| formula | functional | bulk modulus [GPa] |
|---|---|---|
| anti-NiAs-type MoH | r²SCAN | 275 |